{"formula": "alpha-lithium nitride", "xc": "DFT-r2SCAN", "⁷Li NQR frequency [MHz]": 0.353, "quadrupole coupling constant CQ of ⁷Li [MHz]": 0.706}
{"formula": "AuLiC₂", "sg": "P-6m2, no. 187", "xc": "DFT-r2SCAN", "⁷Li NQR frequency [MHz]": 0.097, "quadrupole coupling constant CQ of ⁷Li [MHz]": 0.194}